First-principles data

Q: What does r²SCAN give for hexagonal SrGa2 (strontium digallide) [P6/mmm]?
A: The total magnetic moment per atom is 0.00 μ_B/atom.

Q: What does r²SCAN give for monoclinic CaTc2Ge2 [C2/m]?
A: The total magnetic moment per atom is 0.00 μ_B/atom.